TiCo2Si (Fm-3m) by PBEsol+SOC -> total magnetic moment per formula unit 1.96 μB
LiZn2AlTe4 (I-4) by r2SCAN -> magnetic moment 0.00 μB/formula unit
AgCuMgSiTe4 (I-4) by r2SCAN+rVV10 -> net moment per formula unit 0.00 μB
ZnFe2CrO6 (R3) by PBEsol -> total spin moment 4.0 μB per formula unit
CoNiAl2 (P4/mmm) by MS2 -> magnetic moment per formula unit 1.07 μB
CoNiAg2Cu4 (P4/nmm) by LDA (remark: another spin order may be lower) -> net magnetic moment 1.15 μB/formula unit
YTaNb2O6 (Cmcm) by r2SCAN -> net magnetic moment per f.u. 0.00 μ_B
full-Heusler Co2FeGe by r2SCAN -> net magnetic moment 6.0 μB/formula unit
CoPt3Cu4 (C2/m) by r2SCAN (remark: another spin order may be lower) -> total magnetic moment 2.11 μB/formula unit
Ba2SrI6 (P-62m) by r2SCAN+rVV10 -> total spin moment per formula unit 0.00 μB
V3IrN (R-3c) by r2SCAN -> net moment 0.00 μB/formula unit
ZnCrP2O7 (P-1) by r2SCAN+U (remark: the magnetic order is undecided) -> net magnetic moment 4.00 μB per formula unit